Within r2SCAN, β-copper tetraborate is found to have a band gap pressure coefficient of 3.7 meV/GPa, a theoretical derivative of the band gap with respect to ln V of -0.79 eV, a theoretical volume deformation potential of the minimum direct band gap of -0.12 eV, a normalized volume derivative of the magnetic moment, (V/M)(dM/dV) of -0.02 and a K of 215 GPa. trigonal CoZnSr2O2S2 (P3m1) was studied in r2SCAN, where its band gap pressure coefficient equals -20.5 meV/GPa, its theoretical derivative of the band gap with respect to ln V equals 1.44 eV, its theoretical volume deformation potential of the minimum direct band gap equals 1.36 eV, its normalized volume derivative of the magnetic moment, (V/M)(dM/dV) equals 0.17 and its K equals 70.0 GPa. Within r2SCAN+U, rhombohedral MoZnF6 (R-3) is found to have a band gap pressure coefficient of -10.0 meV/GPa, a theoretical derivative of the band gap with respect to ln V of 0.23 eV, a theoretical volume deformation potential of the minimum direct band gap of 0.44 eV, a normalized volume derivative of the magnetic moment, (V/M)(dM/dV) of 0.00 and a K of 23.4 GPa. Within r2SCAN, SnIrS (P21/c) is found to have a band gap pressure coefficient of -4.1 meV/GPa, a theoretical derivative of the band gap with respect to ln V of 0.51 eV, a theoretical volume deformation potential of the minimum direct band gap of -2.67 eV and a K of 126 GPa.